First-principles data

orthorhombic PbSeS in Pmn21 by hybrid DFT (HSE06) → mean distance from S to its nearest neighbour 2.218 Å